silver thioarsenate (Ag₃AsS₄) (I4̄2m, no. 121); r2SCAN; pressure coefficient of the highest-frequency mode: 7.1 cm-1/GPa; Grüneisen parameter of the highest-frequency mode: 1.12; lowest Grüneisen parameter among modes from 50 cm-1 upward: 0.96; bulk modulus of elasticity: 57 GPa